First-principles data

* barium tin telluride Ba₅SnTe₆ (C2/m), indium substitutional on tin: r²SCAN+rVV10 with HSE06 band edges (+1/0) CTL above the VBM 0.94 eV, (+1/0) CTL below the CBM 1.35 eV, (0/-1) CTL above the VBM 0.95 eV, (0/-1) CTL below the CBM 1.35 eV
* Ni₃Pd₄Cu intermetallic (P4mm): PBEsol+DMFT at 600 K with a fixed double counting, paramagnetic band gap of the paramagnetic state from DMFT 0.0 eV, m*/m_DFT from DMFT 2.08, γ per formula unit (DMFT) 93.0 mJ/(mol K²), maximum root-mean-square z component of the instantaneous local moment in DMFT 1.08 μB, max. long-lived local moment m_z (DMFT, PM phase) 0.57 μB
* Li₃LaBi₂ intermetallic (P3̄m1), at T = 300 K: r2SCAN phonon frequency below which 50% of the heat is carried 42 cm-1, phonon frequency below which 90% of the heat is carried 73 cm-1
* zirconium molybdenum germanide Zr₂Mo₃Ge₄ (P2₁/c): r2SCAN N_4d(E_F) of Zr in states/(eV·Zr atom) 0.63, N_4d(E_F) of Mo in states/(eV·Mo atom) 1.24, N_4s(E_F) of Ge in states/(eV·Ge atom) 0.009, N_4p(E_F) of Ge in states/(eV·Ge atom) 0.12
* barium indium telluride BaIn₂Te₂ (R3̄m): HSE06 calculated minimum direct band gap 1.42 eV, calculated SOC-corrected band gap 0.91 eV
* Ta₅NbW₄ intermetallic (P4/mmm): r2SCAN N(E_F) including spin-orbit coupling 0.88 per eV per atom, SOC-corrected cohesive energy 7.51 eV/atom
* Gd2MgCrO6 (P-1): r²SCAN+U gadolinium 5d occupation number per atom 1.2, gadolinium 5d band centre (filled states only, valence band top at zero) -3.22 eV, gadolinium 4f occupation number per atom 7.1, gadolinium 4f band centre (filled states only, valence band top at zero) -3.16 eV, chromium 3d occupation number per atom 3.9, chromium 3d band centre (filled states only, valence band top at zero) -3.09 eV
* Ba₂Ti₄O₉F₂ (C2/m), at T = 300 K: r2SCAN κ_lat 3.5 W/m·K, monoisotopic lattice thermal conductivity 3.5 W/m·K, κ_L at 100 nm grain size 2.7 W/m·K, lattice heat diffusivity 1.4 mm²/s, isochoric heat capacity Cv 2.55 MJ/(m³ K), anharmonic phonon line width in % of frequency (heat-capacity-weighted average) 3.5